Calculated properties

r2SCAN+U gives MgFeGeO4 (space group Imma) an effective mass of electrons along the crystallographic a axis of 0.39 mₑ, an electron mass parallel to the c-axis of 0.41 mₑ and an electron mass parallel to the b-axis of 0.42 mₑ.

r2SCAN+rVV10 gives Y2SnTe4 (space group C2/m) an effective mass of electrons along the crystallographic a axis of 0.23 mₑ, an electron mass parallel to the b-axis of 0.40 mₑ and an effective electron mass along c* of 0.49 mₑ.

r2SCAN+rVV10 gives In3AsTeSe2 (space group Cm, No. 8) an electron mass parallel to the b-axis of 0.097 mₑ, an effective electron mass along c* of 0.12 mₑ and an effective mass of electrons along the crystallographic a axis of 0.15 mₑ.

r2SCAN+rVV10 predicts that BaAu2GeTe2S2 (space group C2, No. 5) has an electron mass 15° off the c-axis of 0.49 mₑ, an electron mass parallel to the b-axis of 0.60 mₑ and an effective electron mass at 15° to the a* axis of 1.3 mₑ.

r2SCAN+rVV10 predicts that Na2SrUTe4 (space group I-4m2, No. 119) has an electron mass m* in the basal (ab) plane of 3.7 mₑ and an electron mass parallel to the c-axis of 11 mₑ.

r²SCAN predicts that K2BaCu(NO2)6 (space group Fmmm, No. 69) has an effective mass of electrons along the crystallographic a axis of 1.9 mₑ and an electron mass parallel to the b-axis of 2.4 mₑ.

r2SCAN+U gives manganoblödite (Na2Mn(SO4)2·4H2O) an electron mass 16° off the c-axis of 0.51 mₑ, an electron mass parallel to the b-axis of 0.53 mₑ and an effective electron mass at 16° to the a* axis of 0.54 mₑ.

r2SCAN+rVV10 gives CsSrBrCl2 (space group P4/mmm, No. 123) an electron mass m* in the basal (ab) plane of 0.41 mₑ and an electron mass parallel to the c-axis of 0.40 mₑ.

r2SCAN+rVV10 gives AcSI (space group R-3m, No. 166) an electron mass m* in the basal (ab) plane of 0.90 mₑ and an electron mass parallel to the c-axis of 19 mₑ.

r2SCAN+rVV10 predicts that C36H36N2O3Zn (space group C2, No. 5) has an electron mass 21° off the c-axis of 13 mₑ and an electron effective mass along an axis tilted 5 degrees from [101] of 35 mₑ.

r2SCAN+rVV10 gives Sr2OTe (space group Cmcm) an electron mass parallel to the c-axis of 0.25 mₑ, an electron mass parallel to the b-axis of 0.49 mₑ and an effective mass of electrons along the crystallographic a axis of 0.66 mₑ.

r2SCAN+rVV10 gives Ba2CaIn2P4 (space group C2/m, No. 12) an electron mass parallel to the b-axis of 0.15 mₑ, an electron mass parallel to the c-axis of 0.73 mₑ and an effective mass of electrons normal to the (100) plane of 1.1 mₑ.

r²SCAN predicts that CaMn2P2 (space group I4/mmm) has an electron mass m* in the basal (ab) plane of 1.2 mₑ and an electron mass parallel to the c-axis of 0.61 mₑ.

r²SCAN gives Ga4Al2O9 (space group P-3c1, No. 165) an electron mass m* in the basal (ab) plane of 0.31 mₑ and an electron mass parallel to the c-axis of 0.33 mₑ.

r2SCAN+rVV10 predicts that C17H18O4S (space group P2_1, No. 4) has an effective mass of electrons along the crystallographic a axis of 4.5 mₑ and an electron mass parallel to the b-axis of 8.5 mₑ.

r2SCAN+rVV10 predicts that C12H28Cl2CuN4O2 (space group P-1, No. 2) has an electron m* at 22° relative to the a axis of 34 mₑ and an electron effective mass at 17° from the normal to the ac plane of 46 mₑ.